Computed values

amorphous Al2O3-SrO (40 mol% SrO, balance Al2O3)
functional: r²SCAN+rVV10
remark: a learned potential made the glass
specific heat capacity in the harmonic approximation at 500 K: 0.787 J/(g K)
specific heat capacity in the harmonic approximation at 600 K: 0.823 J/(g K)

strontium pyroantimonate (No. 12)
functional: PET-OMat-S (machine-learned potential)
compression modulus: 72 GPa

AgGe2P3 (Cmc21), (111) surface
functional: DFT (r2SCAN)
remark: perhaps lowered by a distortion
surface energy γ: 0.60 J m⁻²

TlCd(NO2)3 (R3), Cl on O's site, site 9b at 0.0 0.77 0.29, in equilibrium with the phases into which the crystal would decompose
functional: r²SCAN with HSE06 band edges
formation energy with the Fermi level at midgap: 2.08 eV

FKO6Te3 (No. 148)
functional: DFT (r2SCAN)
√⟨u²⟩ per Cartesian component for K at 298 K: 0.152 Å
√⟨u²⟩ per Cartesian component for Te at 298 K: 0.109 Å
√⟨u²⟩ per Cartesian component for O at 298 K: 0.138 Å
√⟨u²⟩ per Cartesian component for F at 298 K: 0.156 Å

Ba2MnO3 (No. 15)
functional: r²SCAN+U
computed lowest direct bandgap: 2.78 eV

MgOScY2 (110) surface (No. 123), outermost layer ScMgO, subsurface 2 Y
functional: DFT (r2SCAN)
E_vac − EF: 3.03 eV

HfSiSe (P4/nmm)
functional: HSE06 + spin-orbit coupling
thermopower of the undoped material at 600 K assuming DOS-proportional scattering: 9 μV/K
thermopower of the undoped material at 900 K assuming DOS-proportional scattering: 14 μV/K

CaH4Th (No. 123)
functional: DFT (r2SCAN)
CIE 1976 lightness: 63
a* value: -2
CIELAB yellow-blue coordinate b*: 25
CIELAB chroma C*: 25

FeGaNi4Te2 (No. 160)
functional: DFT (r2SCAN)
net magnetization: 0.00 Bohr magnetons per atom

tetragonal HfO2 (001) covered by sulvanite-type Cu3VSe4 (100)
functional: r²SCAN+rVV10
shortest interfacial contact distance: 1.89 Å

Sr2Pd3P3 (Immm)
functional: DFT (r2SCAN)
superconducting critical temperature Tc at μ* = 0.10: 0.47 K
superconducting critical temperature Tc at μ* = 0.16: 0.00 K

Ga7LaZn5 (No. 44)
functional: DFT (r2SCAN)
PDOS(EF) of lanthanum 5d orbitals per eV per atom of La: 0.44
PDOS(EF) of lanthanum 4f orbitals per eV per atom of La: 0.20
PDOS(EF) of zinc 3d orbitals per eV per atom of Zn: 0.012
PDOS(EF) of gallium 4s orbitals per eV per atom of Ga: 0.11
PDOS(EF) of gallium 4p orbitals per eV per atom of Ga: 0.25

AlFe2 (No. 164), elements: metals
functional: DFT (r2SCAN)
formation energy E_f of the most favorable swap defect between two different elements: 0.67 eV

Ba3Mg2Sn9 (No. 71)
functional: DFT (r2SCAN)
real part ε1 of the complex permittivity for 633 nm light: 4.5
optical dielectric constant (imaginary part, 633 nm): 22

LiH2C5O4 (No. 2)
functional: DFT (r2SCAN)
maximum polar LO phonon wavenumber: 3212 cm^-1